cubic Hf1 N8 Ti7 (Fm-3m), dilute Cu dopant by DFT-r2SCAN (remark: it replaces Hf) -> solution energy E<sub>sol</sub> at solute saturation 2.05 eV, ΔV -3.9 Å³ per solute atom
LaY2Mg3Ir3 (Amm2) by DFT-r2SCAN -> unscreened free-electron (Drude) plasma energy 2.91 eV, smallest principal value of unscreened ħω_p 2.73 eV, lowest plasmon energy 12.07 eV, localized surface plasmon resonance quality factor −ε<sub>1</sub>/ε<sub>2</sub> at 633 nm 0.05, solar absorptance of an opaque sample 41 %, visible light transmittance of a 10 nm film 21 %
crystalline NbTa on amorphous Al2O3 with 7 O/nm² between them by DFT-r2SCAN (remark: a learned potential made the glass; this method failed its lab check) -> effective work function (EWF) 4.199 eV
tetragonal Al1 As1 Ni6 (P4/mmm) by DFT-r2SCAN -> saturation magnetisation μ_0M_s 0.048 T, spin polarization P at the Fermi energy -41 %
Ba5P2O2 (Ima2) by r2SCAN+rVV10 and r2SCAN -> elastic stiffness C44 23.4 GPa, elastic stiffness C55 15.8 GPa, elastic stiffness C66 20.0 GPa
monoclinic Au5 Fe1 (C2/m) by DFT-r2SCAN -> N(E<sub>F</sub>) 0.41 per eV per atom
monoclinic Ag2 Cl8 Li1 U1 (P2/m) by r2SCAN+rVV10 shifted to the HSE06 gap -> calculated absorption edge offset above E<sub>g</sub> 0.00 eV, direct absorption edge (α = 10 μm⁻¹) 2.00 eV, coefficient of direct absorption for 589 nm light 9.8 per μm, ideal solar conversion efficiency of a 0.5 micron thick PV cell without phonon-assisted absorption 26.9 %
monoclinic Eu2 Ho1 O6 Ta1 (P2<sub>1</sub>/c) by DFT-r2SCAN -> shear elastic modulus 77.4 GPa, elastic modulus 199 GPa, Poisson coefficient 0.29, mass density 8.96 g/cm3, bulk modulus (K) 156 GPa, universal anisotropy 0.19
tetragonal Cu4 Hf1 Te4 (I-42m), at 300 K by r2SCAN+rVV10 -> median heat-carrier MFP 79 nm, κ-weighted median phonon speed 1.8 km s⁻¹, τ<sub>median</sub> of heat-conducting phonons 37 ps
La4N2Se3 (C2/c), holes by r2SCAN with spin–orbit coupling -> thermopower S with 1e+18 carriers/cm³ at 300 K 678 μV K⁻¹, thermopower S with 1e+19 carriers/cm³ at 300 K 480 μV K⁻¹, thermopower S with 1e+20 carriers/cm³ at 300 K 283 μV K⁻¹, thermopower S with 1e+21 carriers/cm³ at 300 K 98 μV K⁻¹
Ba3SnTeS4 (Cmcm), self-trapped hole by r2SCAN+rVV10 -> energy gain of the trapped state over the delocalized state 0.34 eV, level position above the VBM 1.26 eV, lattice distortion energy 0.92 eV, hopping barrier 0.17 eV
cubic Co4 In1 Se8 (F-43m) by DFT-r2SCAN -> shear elastic modulus 12.1 GPa, elastic modulus 34.2 GPa, Poisson coefficient 0.42, mass density 6.09 g/cm3, bulk modulus (K) 67.5 GPa, universal anisotropy 0.40